Simulation summary

Formula & Symmetry & Method & Remark & Result \\
\hline
FeCu3 & P4/mmm & DFT (PBE) & - & cell volume V 47.62 Å³; number of atoms in the cell 4 \\
wurtzite manganese selenide & - & PET-OMat-S (machine-learned potential) & not the ground state & volume of the unit cell 104.6 Å³; number of formula units Z 2 \\
Ge3Si5Ta2W2 & #6 & DFT (r2SCAN) & - & unit-cell volume (12 atoms) 174.6 Å³; volume per atom 14.55 Å³ \\
M-niobium pentoxide & - & r2SCAN+SOC & - & cell volume 1591 Å³; number of formula units Z 16 \\
Ga2HfSb2Ti & #74 & hybrid DFT (HSE06) & - & cell volume V 486.8 Å³; number of formula units Z 4 \\
iron rhodium (FeRh) & #51 & DFT (PBEsol) & not the ground state & unit cell volume 48.83 Å³; number of atoms in the cell 4 \\
CuAl2-type dichromium boride & - & DFT (PBE) & - & cell volume (12 atoms) 112.7 Å³; volume per atom 9.390 Å³ \\
Br4ClGaSn2 & #140 & DFT (r2SCAN) & - & unit cell volume (32 atoms) 948.5 Å³; volume per atom 29.64 Å³ \\